DFT results

AlRuO4 (space group P21/c, #14) by r²SCAN -> r2SCAN BTE mean free path Λ50 at 50% thermal conductivity accumulation at 300 K 66.2 nm, four-phonon (4ph) share of scattering among the phonons responsible for heat transport at 300 K from the Peierls–Boltzmann equation in r2SCAN 2.5 %
HgSnAs2 (space group I-42d, #122) by r2SCAN+rVV10 -> r2SCAN BTE mean free path Λ50 at 50% thermal conductivity accumulation at 300 K 10.4 nm, r2SCAN+rVV10 four-phonon scattering fraction for heat-carrying modes at 300 K 39.2 %
Cr3BO6 (space group Pnma, #62) by r²SCAN -> r2SCAN BTE mean free path Λ50 at 50% thermal conductivity accumulation at 300 K 137.2 nm, four-phonon (4ph) share of scattering among the phonons responsible for heat transport at 300 K from the Peierls–Boltzmann equation in r2SCAN 2.0 %
Cs2TcF6 (space group P-3m1, #164) by r²SCAN -> r2SCAN BTE mean free path Λ50 at 50% thermal conductivity accumulation at 300 K 5.7 nm, four-phonon (4ph) share of scattering among the phonons responsible for heat transport at 300 K from the Peierls–Boltzmann equation in r2SCAN 29.8 %